Calculated properties

* TiNb2Cr (P4/mmm, no. 123): MACE-MPA-0 (machine-learned potential) unit cell volume (Z = 1) 65.23 Å³
* AlGaSnBi2 (P4/nmm, no. 129): AM05 unit cell volume (10 atoms) 260.3 Å³, volume per atom 26.03 Å³